Simulation summary

- S3Se3V2Zr (P3m1, #156): LDA (remark: another spin order may be lower) magnetic moment 2.04 μB per formula unit